Calculated properties

[r2SCAN] monoclinic Li2Cu2IrO6 (space group C2/m): cell volume V (Z = 2) = 225.9 Å³
[PET-OMAD-S (machine-learned potential)] inverse perovskite La3InN: cell volume (5 atoms) = 132.3 Å³